Calculated properties

Calculations on Ba3SrZn2 (P4mm) with r2SCAN+rVV10 yield a shortest Sr–Zn distance of 3.38 Å and a shortest Ba–Zn distance of 3.44 Å. Calculations on La2Cu (Cmcm) with DFT (r2SCAN) yield a shortest La–Cu distance of 3.04 Å. Calculations on V4MnFe3 (P4/mmm) with DFT (r2SCAN) yield a shortest V–Fe distance of 2.55 Å and a shortest V–Mn distance of 2.59 Å. With DFT (r2SCAN), we obtain for CsTc(O2)2NCl (P212121) a smallest oxygen–oxygen separation d_min of 1.42 Å, a shortest Tc–N distance of 1.61 Å, a shortest Tc–Cl distance of 2.36 Å and a shortest Cs–O distance of 3.12 Å.